Computed values

## Pb₃PtLa (I4mm)
PET-OMAD-S (machine-learned potential) results
unit-cell volume (10 atoms): 281.1 Å³

## SrBaO4 (C2/m)
r2SCAN+D3(BJ)-ATM results
unit-cell volume (12 atoms): 181.2 Å³
volume per atom: 15.10 Å³

## β-ZrSi (Cmcm)
PET-OMAD-S (machine-learned potential) results
unit-cell volume: 138.3 Å³
number of formula units Z: 4

## BiTeSe₄ (P2/m)
r2SCAN+rVV10 results
volume of the conventional unit cell: 166.1 Å³
number of formula units Z: 1

## ZrV2H3 (Cc)
DFT-r2SCAN results
unit cell volume (Z = 4): 229.2 Å³

## Y₄AsS₃ (I4/mmm)
optB88-vdW results
volume of the unit cell: 353.2 Å³
number of atoms in the cell: 16

## MnFe3Co3Pt (P4mm)
DFT-PBEsol results
remark: not the ground state
conventional cell volume: 92.92 Å³
number of formula units Z: 1
volume per atom: 11.62 Å³

## Ni₄Pd₄Rh (I4/mmm)
DFT-r2SCAN results
unit cell volume (18 atoms): 235.4 Å³

## MoSeCl (F-43m)
DFT-r2SCAN results
volume of the conventional unit cell: 1005 Å³
number of atoms in the cell: 48
volume per atom: 20.93 Å³

## ZnMg₅O₆ (P2/m)
MACE-MPA-0 (machine-learned potential) results
unit cell volume: 116.7 Å³
number of atoms in the cell: 12
volume per atom: 9.723 Å³

## UK₂O₄ (I4/mmm)
MACE-MPA-0 (machine-learned potential) results
volume of the unit cell: 257.2 Å³
number of atoms in the cell: 14
volume per atom: 18.37 Å³

## SnTiZr (I4/mmm)
DFT-r2SCAN results
unit cell volume: 253.6 Å³
number of formula units Z: 4

## InHTe (P2₁3)
DFT-r2SCAN results
conventional cell volume: 332.5 Å³
number of atoms in the cell: 12

## LiSb3O4Br2 (Amm2)
B1WC results
conventional cell volume: 336.5 Å³
number of formula units Z: 2
volume per atom: 16.82 Å³

## InGaN2 (Cm)
PET-OMat-S (machine-learned potential) results
unit-cell volume: 221.3 Å³
number of atoms in the cell: 16

## CuPt₂Ta (I4/mmm)
r2SCAN+SOC results
unit cell volume (8 atoms): 117.9 Å³
volume per atom: 14.74 Å³

## ZrV4W (F-43m)
rev-vdW-DF2 results
volume of the conventional unit cell (24 atoms): 361.7 Å³
volume per atom: 15.07 Å³

## Zn₂Mg₃Te₅ (I-4m2)
DFT (LDA) results
volume of the unit cell (20 atoms): 613.5 Å³

## MgHgGe2As4 (C2)
DFT-PBEsol results
conventional cell volume: 398.4 Å³
number of formula units Z: 2
volume per atom: 24.90 Å³

## AuNb₂Ta (Cmmm)
DFT-r2SCAN results
volume of the conventional unit cell: 141.8 Å³
number of formula units Z: 2
volume per atom: 17.72 Å³

## Fe2Ni3Pt4 (Fmm2)
DFT-PBEsol results
conventional cell volume: 461.5 Å³
number of formula units Z: 4
volume per atom: 12.82 Å³

## Al₂GaAs₃ (P3m1)
WC results
unit cell volume (Z = 1): 139.6 Å³
volume per atom: 23.26 Å³

## ZnHg₂Mg₃Te₆ (P3m1)
PET-OMAD-S (machine-learned potential) results
cell volume V (12 atoms): 394.4 Å³

## NiV2O6 (Amm2)
r2SCAN+rVV10 results
volume of the unit cell (18 atoms): 252.5 Å³
volume per atom: 14.03 Å³

## AlIrSc (Cmcm)
DFT-r2SCAN results
cell volume: 205.9 Å³
number of formula units Z: 4
volume per atom: 17.16 Å³

## melilite-type MgSr₂Ge₂O₇
DFT-PBEsol results
unit-cell volume (24 atoms): 353.3 Å³

## YB₂C (Pbam)
DFT-r2SCAN results
unit cell volume: 172.2 Å³
number of atoms in the cell: 16

## PSBr (Pbcm)
r2SCAN+D4 results
unit cell volume: 348.5 Å³
number of formula units Z: 4

## NaLuSeS (P2/m)
DFT-HSE06 results
unit cell volume (Z = 2): 187.4 Å³

## rock-salt ZrC (Fm-3m)
DFT-PBE results
cell volume: 104.7 Å³
number of atoms in the cell: 8

## Sm2Co15Ga2 (R-3m)
DFT-r2SCAN results
cell volume V (hexagonal axes): 744.4 Å³
number of atoms in the cell: 57

## Ti3Ag2Ge3 (C2/m)
DFT-r2SCAN results
volume of the conventional unit cell (160 atoms): 2621 Å³
volume per atom: 16.38 Å³